Simulation summary

gallium monotelluride (GaTe) (R-3m, No. 166) was studied in HSE06+D3, where its volume of the conventional unit cell (hexagonal axes) equals 371.9 Å³ and its number of atoms in the cell equals 12.
the scandium aluminum indium nitride Sc3AlIn2N6 (Pmm2, No. 25) was studied in SevenNet-l3i5 (machine-learned potential), where its conventional cell volume (12 atoms) equals 139.6 Å³ and its volume per atom equals 11.64 Å³.
Within r²SCAN+rVV10, the lead hafnium sulfide PbHfS3 (Pnma, No. 62) is found to have a conventional cell volume (Z = 4) of 455.6 Å³ and a volume per atom of 22.78 Å³.
the calcium manganese antimonide CaMnSb2 (P4/nmm, No. 129) was studied in CHGNet 0.3.0 (machine-learned potential) (remark: not the ground state), where its unit cell volume equals 203.9 Å³ and its number of formula units Z equals 2.